DFT results

formula, symmetry, case, theory, energy cost of replacing a hole with a proton [eV]
SrTi3O7, P21/m, interstitial H, "derived from the study of a defect (r2SCAN, against HSE06's band edges), and from the study of self-trapping (r2SCAN, with the carrier's self-interaction removed)", -1.68